Calculations on the (110) surface of Cu2ZnSiSe2S2 [C2] (ending in half a plane of Zn over S, from the bulk band edges) with r2SCAN yield an E_vac − E_VBM of 5.2 eV.
With HSE06, we obtain for the (001) surface of SrTeO3 [P21/c] (ending in O over Sr, from the bulk band edges) an E_vac − E_VBM of 5.9 eV.
Calculations on a 2D sheet of WO2F2 with r2SCAN (remark: doubtful) yield an E_vac − E_VBM of 9.4 eV.
With r²SCAN+rVV10, we obtain for the (111) surface of Si(SeO3)2 [Pa-3] an E_vac − E_VBM of 8.5 eV.